First-principles data

Calculations on CsTlCeBr6 (P-31c) with r2SCAN+rVV10 yield an occupation n_5p per Cs atom of 6.0, a mean energy of the filled cesium 5p states measured from the valence band edge of -6.65 eV, an occupation n_6s per Tl atom of 2.0, a mean energy of the filled thallium 6s states measured from the valence band edge of -2.93 eV, an occupation n_6p per Tl atom of 0.8 and an occupation n_5d per Ce atom of 2.0.

With DFT-r2SCAN, we obtain for PbTi2O5 (Pmmn) an occupation n_2p per O atom of 4.9 and a mean energy of the filled oxygen 2p states measured from the valence band edge of -2.62 eV.

With r2SCAN+rVV10, we obtain for C8H15N5O8 (P-1) an occupation n_2p per N atom of 4.0 and a mean energy of the filled nitrogen 2p states measured from the valence band edge of -5.69 eV.

With r2SCAN+rVV10, we obtain for C30H40N2O2S4 (P-1) an occupation n_2p per N atom of 3.1, a mean energy of the filled nitrogen 2p states measured from the valence band edge of -5.91 eV, an occupation n_3p per S atom of 3.8 and a mean energy of the filled sulfur 3p states measured from the valence band edge of -4.30 eV.

With r2SCAN+rVV10, we obtain for Sn3(P2O7)2 (P-1) an occupation n_2p per O atom of 5.0 and a mean energy of the filled oxygen 2p states measured from the valence band edge of -4.03 eV.

Calculations on RbAg2TaTe4 (Ama2) with r2SCAN+rVV10 yield an occupation n_4p per Rb atom of 6.0, a mean energy of the filled rubidium 4p states measured from the valence band edge of -11.63 eV, an occupation n_4d per Ag atom of 9.8, a mean energy of the filled silver 4d states measured from the valence band edge of -4.39 eV, an occupation n_5d per Ta atom of 4.0 and a mean energy of the filled tantalum 5d states measured from the valence band edge of -2.52 eV.

Calculations on SrAgF6 (R-3m) with DFT-r2SCAN yield an occupation n_4d per Ag atom of 8.6, a mean energy of the filled silver 4d states measured from the Fermi level of -5.19 eV, an occupation n_2p per F atom of 5.6 and a mean energy of the filled fluorine 2p states measured from the Fermi level of -2.94 eV.

With DFT-r2SCAN, we obtain for Y5Ir4Ge10 (P4/mbm) an occupation n_4p per Ge atom of 2.8 and a mean energy of the filled germanium 4p states measured from the Fermi level of -3.43 eV.

With r2SCAN+U, we obtain for CaInPuBr6 (P-31c) an occupation n_5s per In atom of 2.0, a mean energy of the filled indium 5s states measured from the valence band edge of -2.21 eV, an occupation n_5p per In atom of 0.7, an occupation n_6d per Pu atom of 1.9, an occupation n_5f per Pu atom of 5.2 and a mean energy of the filled plutonium 5f states measured from the valence band edge of -0.79 eV.

With r2SCAN+rVV10, we obtain for Li2TlScCl6 (R-3) an occupation n_6s per Tl atom of 2.0, a mean energy of the filled thallium 6s states measured from the valence band edge of -2.71 eV, an occupation n_6p per Tl atom of 0.6, an occupation n_3d per Sc atom of 1.5, an occupation n_3p per Cl atom of 5.6 and a mean energy of the filled chlorine 3p states measured from the valence band edge of -1.75 eV.

Calculations on HfNb2B6 (P6/mmm) with DFT-r2SCAN yield an occupation n_5d per Hf atom of 3.1, a mean energy of the filled hafnium 5d states measured from the Fermi level of -4.89 eV, an occupation n_4d per Nb atom of 4.1, a mean energy of the filled niobium 4d states measured from the Fermi level of -4.41 eV, an occupation n_2p per B atom of 2.5 and a mean energy of the filled boron 2p states measured from the Fermi level of -6.01 eV.

With DFT-r2SCAN, we obtain for Sc2InO (Cmcm) an occupation n_3d per Sc atom of 1.7, a mean energy of the filled scandium 3d states measured from the Fermi level of -2.52 eV, an occupation n_5s per In atom of 1.2, a mean energy of the filled indium 5s states measured from the Fermi level of -5.72 eV, an occupation n_5p per In atom of 2.5 and a mean energy of the filled indium 5p states measured from the Fermi level of -1.99 eV.

With DFT-r2SCAN, we obtain for Ba2In2Sn7 (C2/m) an occupation n_5p per Ba atom of 6.0, a mean energy of the filled barium 5p states measured from the Fermi level of -13.89 eV, an occupation n_5s per In atom of 1.5, a mean energy of the filled indium 5s states measured from the Fermi level of -4.56 eV, an occupation n_5p per In atom of 1.8 and a mean energy of the filled indium 5p states measured from the Fermi level of -2.84 eV.

With r2SCAN+rVV10, we obtain for Cd2Sb3I (C2/c) an occupation n_4d per Cd atom of 10, a mean energy of the filled cadmium 4d states measured from the valence band edge of -8.48 eV, an occupation n_5s per Sb atom of 1.8, a mean energy of the filled antimony 5s states measured from the valence band edge of -8.82 eV, an occupation n_5p per Sb atom of 3.6 and a mean energy of the filled antimony 5p states measured from the valence band edge of -2.18 eV.

With r2SCAN+rVV10, we obtain for SnS (P2_12_12_1) an occupation n_5s per Sn atom of 1.8, a mean energy of the filled tin 5s states measured from the valence band edge of -5.43 eV, an occupation n_5p per Sn atom of 1.8, an occupation n_3p per S atom of 4.6 and a mean energy of the filled sulfur 3p states measured from the valence band edge of -2.89 eV.

Calculations on Yb2RhRuO6 (C2/m) with DFT-r2SCAN yield an occupation n_5d per Yb atom of 1.0, a mean energy of the filled ytterbium 5d states measured from the Fermi level of -5.25 eV, an occupation n_4f per Yb atom of 13.3, a mean energy of the filled ytterbium 4f states measured from the Fermi level of -1.40 eV, an occupation n_4d per Rh atom of 7.3 and a mean energy of the filled rhodium 4d states measured from the Fermi level of -3.19 eV.

With DFT-r2SCAN, we obtain for LiLaSiO4 (P21/c) an occupation n_2p per O atom of 5.0 and a mean energy of the filled oxygen 2p states measured from the valence band edge of -1.86 eV.

With r2SCAN+rVV10, we obtain for NiPS (Pbcn) an occupation n_3d per Ni atom of 8.8, a mean energy of the filled nickel 3d states measured from the valence band edge of -1.84 eV, an occupation n_3p per P atom of 3.3, a mean energy of the filled phosphorus 3p states measured from the valence band edge of -4.82 eV, an occupation n_3p per S atom of 4.5 and a mean energy of the filled sulfur 3p states measured from the valence band edge of -4.23 eV.

With DFT-r2SCAN, we obtain for Ca2(C2O4)Cl2·2H2O (C2/m) an occupation n_1s per H atom of 0.4, a mean energy of the filled hydrogen 1s states measured from the valence band edge of -6.78 eV, an occupation n_2p per C atom of 1.8, a mean energy of the filled carbon 2p states measured from the valence band edge of -6.10 eV, an occupation n_2p per O atom of 4.9 and a mean energy of the filled oxygen 2p states measured from the valence band edge of -3.47 eV.

With DFT-r2SCAN, we obtain for Y3PdSn3 (C2/m) an occupation n_5p per Sn atom of 3.0 and a mean energy of the filled tin 5p states measured from the Fermi level of -2.53 eV.

Calculations on ordered Ba0.2Sr0.8Te (I4/mmm) with r2SCAN+rVV10 yield an occupation n_5p per Ba atom of 6.0, a mean energy of the filled barium 5p states measured from the valence band edge of -12.45 eV, an occupation n_5s per Te atom of 1.8, a mean energy of the filled tellurium 5s states measured from the valence band edge of -9.63 eV, an occupation n_5p per Te atom of 5.4 and a mean energy of the filled tellurium 5p states measured from the valence band edge of -1.22 eV.

With r2SCAN+rVV10, we obtain for C10H13ClO2 (P2_1) an occupation n_3p per Cl atom of 5.1 and a mean energy of the filled chlorine 3p states measured from the valence band edge of -3.54 eV.

With r2SCAN+U, we obtain for LiFePtO4 (Imma) an occupation n_3d per Fe atom of 5.6, a mean energy of the filled iron 3d states measured from the valence band edge of -6.39 eV, an occupation n_5d per Pt atom of 7.6, a mean energy of the filled platinum 5d states measured from the valence band edge of -4.00 eV, an occupation n_2p per O atom of 5.0 and a mean energy of the filled oxygen 2p states measured from the valence band edge of -3.85 eV.

With DFT-r2SCAN, we obtain for Ba2Ag3Zn (Fmmm) an occupation n_5p per Ba atom of 6.0, a mean energy of the filled barium 5p states measured from the Fermi level of -14.20 eV, an occupation n_4d per Ag atom of 9.9, a mean energy of the filled silver 4d states measured from the Fermi level of -5.01 eV, an occupation n_3d per Zn atom of 10 and a mean energy of the filled zinc 3d states measured from the Fermi level of -7.58 eV.

With r2SCAN+U, we obtain for Y2MnCrO6 (P21/c) an occupation n_4d per Y atom of 1.2, a mean energy of the filled yttrium 4d states measured from the valence band edge of -4.27 eV, an occupation n_3d per Mn atom of 4.9, a mean energy of the filled manganese 3d states measured from the valence band edge of -4.05 eV, an occupation n_3d per Cr atom of 4.1 and a mean energy of the filled chromium 3d states measured from the valence band edge of -2.88 eV.

With DFT-r2SCAN, we obtain for Zr2RuRh (P4/mmm) an occupation n_4d per Zr atom of 2.9, a mean energy of the filled zirconium 4d states measured from the Fermi level of -3.12 eV, an occupation n_4d per Ru atom of 7.4, a mean energy of the filled ruthenium 4d states measured from the Fermi level of -2.90 eV, an occupation n_4d per Rh atom of 8.3 and a mean energy of the filled rhodium 4d states measured from the Fermi level of -3.38 eV.

Calculations on Y3Pd4Ge6 (P2_1/m) with DFT-r2SCAN yield an occupation n_4p per Ge atom of 2.8 and a mean energy of the filled germanium 4p states measured from the Fermi level of -3.42 eV.

Calculations on KCmTe4 (P4/nbm) with r2SCAN+rVV10 yield an occupation n_3p per K atom of 6.0, a mean energy of the filled potassium 3p states measured from the valence band edge of -14.51 eV, a number of electrons in occupied 6d states per curium atom of 2.1, a number of electrons in occupied 5f states per curium atom of 7.1, a centre of the filled Cm 5f band with respect to the valence band maximum of -3.82 eV and an occupation n_5s per Te atom of 1.8.

With DFT-r2SCAN, we obtain for TiRu4Si3 (Pmmm) an occupation n_3d per Ti atom of 2.8, a mean energy of the filled titanium 3d states measured from the Fermi level of -3.47 eV, an occupation n_4d per Ru atom of 7.5, a mean energy of the filled ruthenium 4d states measured from the Fermi level of -3.52 eV, an occupation n_3p per Si atom of 2.6 and a mean energy of the filled silicon 3p states measured from the Fermi level of -5.33 eV.

With DFT-r2SCAN, we obtain for PdCuAu6 (P4/mmm) an occupation n_4d per Pd atom of 9.5, a mean energy of the filled palladium 4d states measured from the Fermi level of -2.10 eV, an occupation n_3d per Cu atom of 9.8, a mean energy of the filled copper 3d states measured from the Fermi level of -2.24 eV, an occupation n_5d per Au atom of 9.8 and a mean energy of the filled gold 5d states measured from the Fermi level of -4.33 eV.

With r2SCAN+U+rVV10, we obtain for C6H18Mn2O16 (P-1) an occupation n_2p per O atom of 4.9 and a mean energy of the filled oxygen 2p states measured from the valence band edge of -4.64 eV.

Calculations on Ag3F4 (I4/mmm) with DFT-r2SCAN yield an occupation n_4d per Ag atom of 9.7, a mean energy of the filled silver 4d states measured from the Fermi level of -1.83 eV, an occupation n_2p per F atom of 5.7 and a mean energy of the filled fluorine 2p states measured from the Fermi level of -3.89 eV.